DFT results

CsZnCl3 (Pm-3m) by GW (G₀W₀@PBE) → calculated smallest direct gap 3.326 eV
Ge3Si3N8 (C2), +1.2% uniaxial strain along [100] by HSE06@PBE → calculated E$_{g}$ 4.2 eV
Ta$_{7}$Fe$_{4}$Si$_{2}$C$_{7}$ (I4/mmm) by r2SCAN → site magnetic moment (max.) 2.05 μB, saturation magnetic polarisation J$_{s}$ 0.00 T, Fermi-level spin polarization magnitude 0.0 %, magnetic energy difference ΔE = E$_{other}$ − E$_{FM}$ (lowest-energy other order) -13 meV per magnetic atom
Cu2GaAlO4 (P-3m1) by PBE → G$_{Hill}$ 67.86 GPa, Young's modulus (Voigt–Reuss–Hill average) 178.2 GPa, c$_{11}$ 250.2 GPa, c$_{12}$ 77.10 GPa, c$_{13}$ 88.26 GPa
La$_{2}$NiRhO$_{6}$ (P2$_{1}$/c) by r2SCAN (remark: the magnetic order is undecided) → site magnetic moment (max.) 1.62 μB, saturation magnetic polarisation J$_{s}$ 0.29 T, Fermi-level spin polarization magnitude 100 %, magnetic energy difference ΔE = E$_{other}$ − E$_{FM}$ (lowest-energy other order) 2 meV per magnetic atom
Rh$_{3}$CdIn$_{2}$ (P$\bar{3}$m1) by isotropic Eliashberg theory in PBEsol → superconducting critical temperature T$_{c}$ from the isotropic Eliashberg equations 0.0 K
TiSiC2 (P3m1) by PBEsol → incompressibility 180 GPa
CaCl2-type platinum(IV) oxide by r2SCAN → total magnetic moment per atom 0.0 μ_B/atom
Al3VO6 (Pc) by PBE → formation energy per atom -2.7 eV/atom
MgTiB$_{2}$H$_{2}$ (R3m) by PBE → shear modulus G 107 GPa, Young modulus 258 GPa
NaMg$_{2}$NiH$_{5}$ (I4/mcm) by r2SCAN → crystal density 2.66 g cm⁻³, ΔE vs. competing phases 102 meV per atom, cohesion energy 2.51 eV/atom
wurtzite SiGe by r2SCAN → cell volume per atom 21 Å³ per atom
SrMg$_{3}$O$_{4}$ (Pm$\bar{3}$m) by PBE0@PBE → calculated E$_{g}$ 4.5 eV
K$_{3}$Zn$_{2}$Fe$_{2}$S$_{6}$ (C2/m) by r2SCAN → crystal density 2.98 g cm⁻³, ΔE vs. competing phases 53 meV per atom, cohesion energy 3.54 eV/atom
BaCu3TeS2 (Ama2) by r2SCAN → total magnetic moment per atom 0.0 μ_B/atom
thallium(III) oxychloride (R$\bar{3}$m) by r2SCAN+rVV10 → exfoliation energy 14.6 meV/Å², electron affinity χ of an isolated single layer 6.76 eV